DFT results

Q: What does r2SCAN+U give for rhombohedral VHfO3 (R-3, rhombohedral)?
A: The volume of the conventional unit cell (hexagonal axes, Z = 6) is 355.5 Å³.

Q: What does MACE-MPA-0 (machine-learned potential) give for cubic ZnBa (Pm-3m, cubic)?
A: The unit-cell volume (2 atoms) is 69.14 Å³.

Q: What does r2SCAN+rVV10 give for orthorhombic sulfur (C2221, orthorhombic)?
A: The unit cell volume is 198.0 Å³ and the number of atoms in the cell is 8.

Task: estimate the r2SCAN meta-GGA result for cubic TcYb2H6 (Fm-3m, cubic).
Answer: volume of the unit cell 356.0 Å³ and number of atoms in the cell 36

Q: What does r2SCAN meta-GGA give for rhombohedral ordered Hg0.5Cd0.5S0.5Se0.5 (R3m, rhombohedral)?
A: The conventional cell volume (hexagonal axes) is 328.9 Å³ and the number of atoms in the cell is 12.

Task: estimate the PBE+D3(BJ) result for hexagonal PVC2 (P63mc, hexagonal).
Answer: cell volume (8 atoms) 82.23 Å³

Task: estimate the r2SCAN+D3(BJ) result for orthorhombic Cu2AuAgCa2Si4 (C222, orthorhombic).
Answer: unit-cell volume 343.5 Å³, number of atoms in the cell 20 and volume per atom 17.17 Å³

Q: What does optPBE-vdW give for orthorhombic CuCsSe (Cmcm, orthorhombic)?
A: The cell volume is 449.0 Å³ and the number of formula units Z is 4.

Task: estimate the WC result for trigonal lanthanum lutetium oxide (P3m1, trigonal).
Answer: unit cell volume 71.64 Å³, number of atoms in the cell 5 and volume per atom 14.33 Å³

Q: What does r2SCAN meta-GGA give for orthorhombic Mg2Ca4Ba (Cmmm, orthorhombic)?
A: The unit cell volume (Z = 2) is 590.0 Å³.

Task: estimate the r2SCAN meta-GGA result for monoclinic Pt2Ni7Co2 (C2/m, monoclinic).
Answer: volume of the unit cell (Z = 2) 254.1 Å³ and volume per atom 11.55 Å³

Task: estimate the optB88-vdW result for D024 Pd3Zr.
Answer: conventional cell volume (Z = 4) 260.5 Å³